## MgPd3O7 [R-3]
r2SCAN+rVV10 results
unit cell volume (hexagonal axes, 66 atoms): 774.2 Å³

## Y2LuAuZn2 [P-3m1]
DFT-r2SCAN results
volume of the unit cell: 133.2 Å³
number of formula units Z: 1

## HgAl2S4 [P-42m]
DFT-PBE results
cell volume (7 atoms): 162.6 Å³

## AgNbO3 [C2/m]
PET-OMAD-S+D3(BJ) (machine-learned potential) results
unit cell volume (20 atoms): 251.9 Å³

## MnNi8Ga7 [Pmmm]
DFT-r2SCAN results
conventional cell volume (Z = 1): 191.4 Å³

## chalcopyrite CuAlSe2
vdW-DF-cx results
conventional cell volume (Z = 4): 345.4 Å³
volume per atom: 21.59 Å³

## ZnC5PO3NH6Cl2 [P21/c]
r2SCAN+D4 results
unit-cell volume: 989.5 Å³
number of atoms in the cell: 76

## W3MoO12 [Cmmm]
DFT (LDA) results
volume of the unit cell (32 atoms): 434.0 Å³
volume per atom: 13.56 Å³

## Sr3Zr2SnO9 [P4/mmm]
MACE-MPA-0 (machine-learned potential) results
unit cell volume (15 atoms): 217.2 Å³

## CsKRbLaI6 [R3]
DFT-HSE06 results
unit cell volume (hexagonal axes): 1682 Å³
number of formula units Z: 3

## 4H-ZnS
PET-MAD-S 1.6 (machine-learned potential) results
unit cell volume (Z = 4): 156.7 Å³

## Al2WCl2 [I4/mmm]
DFT-r2SCAN results
unit-cell volume (10 atoms): 198.8 Å³

## CsKPdC2 [P3m1]
DFT-r2SCAN results
unit cell volume (5 atoms): 135.2 Å³
volume per atom: 27.03 Å³

## Zr2InC MAX phase
BLYP results
unit cell volume (Z = 2): 154.0 Å³
volume per atom: 19.25 Å³

## CaSrZr2O6 [Cmmm]
WC results
cell volume V (20 atoms): 268.5 Å³
volume per atom: 13.43 Å³

## B27-TiB
revPBE results
volume of the conventional unit cell (8 atoms): 86.48 Å³

## BaCaMg4Bi4 [Cmmm]
DFT-HSE06 results
unit cell volume: 620.9 Å³
number of formula units Z: 2

## NaAcPb2SeS3 [Imm2]
SevenNet-l3i5 (machine-learned potential) results
unit-cell volume: 445.1 Å³
number of atoms in the cell: 16
volume per atom: 27.82 Å³

## Ga8In4AsPSb10 [Cm]
DFT-PBEsol results
volume of the unit cell (48 atoms): 1406 Å³

## Lu2SiCl2 [C2/m]
r2SCAN+D3(BJ) results
unit-cell volume: 243.7 Å³
number of formula units Z: 2

## NaMgP [P-6m2]
SCAN results
volume of the unit cell: 71.29 Å³
number of formula units Z: 1

## PbZnTe2 [P63mc]
PBE+D3(BJ) results
cell volume (8 atoms): 271.8 Å³

## Cd3Sn5Se8 [Fmm2]
rev-vdW-DF2 results
volume of the unit cell (Z = 4): 1745 Å³
volume per atom: 27.27 Å³

## Sc2InS [P63/mmc]
PET-OMat-S (machine-learned potential) results
unit cell volume: 169.6 Å³
number of atoms in the cell: 8

## SiGe3S4Se4 [P1]
DFT (LDA) results
cell volume V: 282.0 Å³
number of atoms in the cell: 12

## delafossite YCuO2 [R-3m]
DFT-PBEsol results
unit cell volume (hexagonal axes, Z = 3): 180.8 Å³

## AuIrO4 [C2/m]
r2SCAN+rVV10 results
conventional cell volume: 1393 Å³
number of formula units Z: 18
volume per atom: 12.90 Å³

## Na2AuH5 [I4mm]
DFT-HSE06 results
unit cell volume (16 atoms): 202.6 Å³
volume per atom: 12.67 Å³

## ZrS2 [P-3m1]
DFT (LDA) results
volume of the unit cell (3 atoms): 62.77 Å³

## Zr4SnGe [Imma]
optPBE-vdW results
unit cell volume: 524.8 Å³
number of atoms in the cell: 24

## Mn3CdGe2 [P6/mmm]
DFT-HSE06 results
volume of the conventional unit cell: 116.5 Å³
number of formula units Z: 1

## B2 YCu
DFT-PBEsol results
volume of the conventional unit cell: 40.16 Å³
number of formula units Z: 1
volume per atom: 20.08 Å³